First-principles data

| Compound | Space group | Functional | Softest optical mode frequency at q = 0 (negative if unstable) [cm⁻¹] | Orientation-averaged linear thermal expansion coefficient αL(300 K) [ppm/K] | Mean Gruneisen parameter ⟨γ⟩ (300 K) | Isobaric heat capacity Cp at room temperature [J/(mol K)] | 298.15 K entropy [J/(mol K)] |
|---|---|---|---|---|---|---|---|
| Al2 Ga1 N3 | Cmc2₁ | DFT-PBEsol | 174.7 | 3.342 | 0.799 | 96.84 | 72.90 |
| PtNiSi | F-43m | DFT-PBEsol | 209.7 | 7.994 | 1.848 | 68.64 | 86.16 |